Computed values

1. film of cubic Co2MnSi(110) on orthorhombic bismuth metasilicate (110): r2SCAN+rVV10 (remark: this method failed a lab check: work of separation) ideal work of separation (W_sep) 1.27 J/m^2
2. P63/mmc Sr(10-10) on P63mc GaN(10-10): r2SCAN+rVV10 (remark: this method failed a lab check: work of separation) ideal work of separation (W_sep) 1.83 J/m^2
3. film of trigonal Ag2BaS2(0001) on cubic indium phosphide (111)B: r2SCAN+rVV10 ideal work of separation (W_sep) 1.47 J/m^2, shortest nearest-neighbor distance across the interface 2.45 Å, interface dipole potential -0.727 eV
4. I4/mmm La2BiO2(103) on P4/mbm Nb3Si2(100): r2SCAN+rVV10 ideal work of separation (W_sep) 1.93 J/m^2, shortest nearest-neighbor distance across the interface 1.93 Å, CPD 0.20 eV
5. film of cubic lead titanate (100) on tetragonal lanthanum copper oxyselenide (101), coincidence cell 2: r2SCAN+rVV10 ideal work of separation (W_sep) 1.46 J/m^2, shortest nearest-neighbor distance across the interface 1.85 Å, interface dipole potential 1.15 eV
6. film of fcc aluminum(110) on hexagonal magnesium boron nitride (10-10): r2SCAN+rVV10 (remark: this method failed a lab check: work of separation) ideal work of separation (W_sep) 1.21 J/m^2
7. film of β-W(100) on cubic Nb3Pt(100): r2SCAN+rVV10 ideal work of separation (W_sep) 6.74 J/m^2, shortest nearest-neighbor distance across the interface 2.52 Å, CPD 1.11 eV
8. film of orthorhombic titanium monosilicide (001) on cubic cadmium selenide (110): r2SCAN+rVV10 (remark: this method failed a lab check: work of separation) ideal work of separation (W_sep) 1.06 J/m^2
9. film of cubic Cu3Au(111) on cubic LaRu2(111): r2SCAN+rVV10 ideal work of separation (W_sep) 2.60 J/m^2, shortest nearest-neighbor distance across the interface 2.66 Å, CPD 2.05 eV
10. film of orthorhombic niobium monoboride (111) on cubic LaRh2(110): r2SCAN+rVV10 ideal work of separation (W_sep) 4.53 J/m^2, shortest nearest-neighbor distance across the interface 2.14 Å, CPD 0.39 eV
11. film of cubic gallium nitride (110) on cubic strontium titanate (110): r2SCAN+rVV10 ideal work of separation (W_sep) 1.52 J/m^2, shortest nearest-neighbor distance across the interface 1.85 Å, interface dipole potential 0.87 eV
12. film of cubic dysprosium oxide (110) on cubic lutetium oxide (110): r2SCAN+rVV10 ideal work of separation (W_sep) 3.43 J/m^2, shortest nearest-neighbor distance across the interface 2.18 Å, interface dipole potential -0.601 eV
13. P-3m1 Ho2O2Se(0001) on F-43m AlAs(110): r2SCAN+rVV10 ideal work of separation (W_sep) 0.85 J/m^2, shortest nearest-neighbor distance across the interface 1.78 Å, interface dipole potential -1.56 eV
14. copper(001)/magnesium fluoride (101): r2SCAN+rVV10 (remark: this method failed a lab check: a work of adhesion's change between two substrates) separation work 0.51 J/m^2, adhesion energy Wad (capped at twice the metal's surface energy) 0.51 J/m^2, contact angle 138 °
15. silver(001)/titanium carbide (001): r2SCAN+rVV10 separation work 1.61 J/m^2, adhesion energy Wad (capped at twice the metal's surface energy) 1.61 J/m^2, contact angle 76.1 °, film–substrate separation 2.34 Å
16. film of orthorhombic disilicon dinitride oxide (110) on cubic Cu3VS4(110): r2SCAN+rVV10 ideal work of separation (W_sep) 1.00 J/m^2, shortest nearest-neighbor distance across the interface 1.85 Å, interface dipole potential 1.27 eV
17. film of cubic cadmium sulfide (110) on hexagonal Ba4Ta2O9(10-10): r2SCAN+rVV10 ideal work of separation (W_sep) 0.656 J/m^2, shortest nearest-neighbor distance across the interface 2.16 Å, interface dipole potential 1.90 eV
18. film of fcc gold(111) on ferroelectric orthorhombic zirconia(110), coincidence cell 2: r2SCAN+rVV10 (remark: this method failed a lab check: work of separation) ideal work of separation (W_sep) 1.06 J/m^2
19. film of perovskite gadolinium orthogallate (100) on cubic barium zirconate (110): r2SCAN+rVV10 ideal work of separation (W_sep) 1.80 J/m^2, shortest nearest-neighbor distance across the interface 1.90 Å, interface dipole potential 0.346 eV
20. titanium nitride (001)/Pb-terminated lead titanate (100): r2SCAN+rVV10 (remark: this method failed its lab check) separation work 0.60 J/m^2, adhesion energy Wad (capped at twice the metal's surface energy) 0.60 J/m^2, contact angle 131 °
21. film of tetragonal titanium aluminide (110) on orthorhombic ruthenium diantimonide (010): r2SCAN+rVV10 (remark: this method failed a lab check: work of separation) ideal work of separation (W_sep) 2.06 J/m^2
22. film of hexagonal cadmium(0001) on fcc aluminum(111): r2SCAN+rVV10 ideal work of separation (W_sep) 1.02 J/m^2, shortest nearest-neighbor distance across the interface 2.91 Å, CPD -0.242 eV
23. film of hexagonal sodium phosphide (0001) on hexagonal silver cobalt oxide (0001): r2SCAN+rVV10 ideal work of separation (W_sep) 2.66 J/m^2, shortest nearest-neighbor distance across the interface 2.20 Å, interface dipole potential -1.87 eV
24. film of monoclinic vanadium pentoxide (001) on orthorhombic MgTe2O5(010): r2SCAN+rVV10 ideal work of separation (W_sep) 0.447 J/m^2, shortest nearest-neighbor distance across the interface 2.05 Å, interface dipole potential 1.20 eV